1. BaV₂MoO₈ (space group C2/m, #12): r2SCAN+U calculated dE_g^dir/d ln V 1.09 eV, logarithmic volume derivative of the magnetic moment 0.18, B 71.0 GPa